formula & symmetry & method & remark & total magnetic moment [μB/formula unit] \\
\hline
KCaBiCl6 & P-31c & HSE & - & 0.00 \\
cesium monoxide & P4$_{2}$/mnm, #136 & r2SCAN+rVV10 & - & 0.00 \\
LuIr3B & Pm-3m & r²SCAN & - & 0.00 \\
BaScSnWO5N & Cm & r²SCAN & - & 0.00 \\
C$_{36}$H$_{28}$CuN$_{2}$O$_{2}$ & P$\bar{1}$, #2 & r2SCAN+rVV10 & - & 1.00 \\
Zr$_{5}$Sb$_{3}$N & P6$_{3}$/mcm, #193 & r²SCAN & - & 0.00 \\
U$_{2}$Ni$_{2}$Sn & P4/mbm, #127 & r2SCAN+SOC & other calculations of this phase find no net moment & 2.07 \\
Rb$_{5}$Au$_{3}$O$_{2}$ & Pbam, #55 & GGA-PBE & - & 0.00 \\
LuNi$_{2}$O$_{4}$ & I4$_{1}$/a, #88 & r²SCAN & - & 1.00 \\
Rb27Li5Si32 & P1 & HSE & - & 0.00 \\
HgMnBr$_{6}$ & C2/m, #12 & rev-vdW-DF2 & another spin order may be lower & 2.99 \\
CaRhO3 & Cmcm & r²SCAN & the magnetic order is undecided & 1.0 \\